Calculated properties

| compound | symmetry | functional | remark | result |
|---|---|---|---|---|
| tetragonal KAs₃ | I4/mcm | DFT (LDA) | - | conventional cell volume 455.6 Å³; number of formula units Z 4 |
| orthorhombic VCu₂RbS₄ | Ama2 | r2SCAN+D3 | - | unit cell volume (32 atoms) 705.3 Å³ |
| tetragonal CuK₂CsO₂ | I4/mmm | DFT-r2SCAN | - | volume of the conventional unit cell (12 atoms) 268.8 Å³; volume per atom 22.40 Å³ |
| monoclinic CuAgLa | C2/m | DFT-r2SCAN | - | cell volume (12 atoms) 264.2 Å³; volume per atom 22.01 Å³ |
| ZrSnO3 | R3m | DFT-r2SCAN | - | cell volume V (hexagonal axes, 15 atoms) 220.3 Å³ |
| orthorhombic NiPdSi₂ | Pmn2₁ | DFT-r2SCAN | - | unit cell volume 107.3 Å³; number of formula units Z 2 |
| monoclinic YHTeSe | Pm | rev-vdW-DF2 | - | cell volume V 215.2 Å³; number of atoms in the cell 8 |
| tetragonal Ni₂RhSc₃ | P4/mmm | DFT-PBEsol | - | unit cell volume (6 atoms) 93.38 Å³ |
| NiAs-type CuSn | P6₃/mmc | DFT (LDA) | - | cell volume 71.03 Å³; number of atoms in the cell 4 |
| orthorhombic SnTi₃N | Cmcm | DFT-r2SCAN | - | conventional cell volume (20 atoms) 299.0 Å³ |
| marcasite-type RuSb2 | Pnnm | PBE0 | - | cell volume (6 atoms) 126.0 Å³; volume per atom 21.00 Å³ |
| tetragonal IrThSi | I4₁md | r2SCAN+rVV10 | - | volume of the conventional unit cell (Z = 4) 249.6 Å³ |
| monoclinic HfLi₂O₃ | C2/c | DFT-r2SCAN | - | cell volume V (24 atoms) 238.6 Å³; volume per atom 9.940 Å³ |
| LiAgBr2 | P3m1 | r2SCAN+rVV10 | - | unit-cell volume (Z = 1) 108.0 Å³; volume per atom 26.99 Å³ |
| hexagonal CoHf₆Se₂ | P6̄2m | DFT-PBEsol | - | cell volume V 164.1 Å³; number of atoms in the cell 9; volume per atom 18.23 Å³ |
| C8H14O4 | P21/c | r2SCAN+rVV10 | - | volume of the conventional unit cell (Z = 2) 410.8 Å³ |
| monoclinic Fe₂Ba₂NaN₃ | C2/c | DFT-r2SCAN | - | unit cell volume (Z = 4) 580.2 Å³ |
| wurtzite ZnTe | P6₃mc | PET-MAD-S 1.6+D3(BJ) (machine-learned potential) | - | unit-cell volume (Z = 2) 111.9 Å³ |
| tetragonal UNI | P4/nmm | HSE06+D3(BJ) | - | cell volume (Z = 2) 136.6 Å³ |
| tetragonal AgKC₂ | P4₂/mmc | PET-OMat-S (machine-learned potential) | - | cell volume V (Z = 2) 211.4 Å³ |
| Sc5HfCu6 | Cmmm | DFT-r2SCAN | - | unit cell volume (24 atoms) 406.6 Å³ |
| Ba2LuO5 | P-1 | DFT-r2SCAN | - | volume of the unit cell 554.9 Å³; number of atoms in the cell 32; volume per atom 17.34 Å³ |
| Sn2Ge | Fm-3m | rMS-RPBEl | - | cell volume V 329.7 Å³; number of atoms in the cell 12; volume per atom 27.48 Å³ |
| Y2AuZn2 | C2/m | DFT-r2SCAN | - | unit cell volume (Z = 4) 436.0 Å³; volume per atom 21.80 Å³ |
| hexagonal MoSe₂ | P6̄m2 | r2SCAN+rVV10 | - | unit cell volume 192.1 Å³; number of formula units Z 3; volume per atom 21.34 Å³ |
| moissanite-6H (SiC) | - | rev-vdW-DF2 | - | volume of the unit cell (Z = 6) 125.4 Å³; volume per atom 10.45 Å³ |
| hexagonal La2O3 | P-3m1 | PET-OMAD-S (machine-learned potential) | doubtful: it relaxed to a cell whose proportions differ from the given one's by over 8% | unit-cell volume (5 atoms) 79.19 Å³ |
| cubic Fe₃Si | Fm3̄m | DFT-r2SCAN | - | unit cell volume 177.6 Å³; number of atoms in the cell 16 |
| orthorhombic Ba₆Si | Pbcm | DFT-r2SCAN | - | unit cell volume 1574 Å³; number of formula units Z 4 |
| cubic SrSnO3 | Pm-3m | DFT-PBE | - | volume of the unit cell 69.53 Å³; number of formula units Z 1; volume per atom 13.91 Å³ |
| hexagonal GaTaTi₂C₂ | P6₃/mmc | DFT-r2SCAN | - | cell volume 153.7 Å³; number of atoms in the cell 12 |
| WGe | P213 | DFT-r2SCAN | - | cell volume V 122.8 Å³; number of atoms in the cell 8 |